{"formula": "ZrSeS", "sg": "P2/m", "case": "(10-1) surface", "xc": "r²SCAN+rVV10", "surface energy [J/m2]": 0.39}
{"formula": "rock-salt TiN", "sg": "Fm-3m", "case": "(001) surface, 12.6 Å film", "xc": "SevenNet-0 (machine-learned potential)", "surface energy [J/m2]": 1.40}
{"formula": "InCd", "sg": "P4/nmm", "case": "(110)-oriented surface, slab thickness = 4.5 Å", "xc": "DFT (PBEsol)", "surface energy [J/m2]": 0.60}
{"formula": "ThTc2", "sg": "P63/mmc", "case": "(0001) surface, another cut", "xc": "DFT (PBE)", "surface energy [J/m2]": 1.77}